DFT results

We ran r2SCAN+U ΔSCF, scaled to measurement on orthorhombic perovskite LaYO3 and found that its estimated lowest 4f→5d absorption energy of Ce³⁺ is 3.80 eV.
We ran r2SCAN+U ΔSCF, scaled to measurement on Y3AlSi5ON10 (P2) (site: Y1) and found that its estimated lowest 4f→5d absorption energy of Ce³⁺ is 2.62 eV.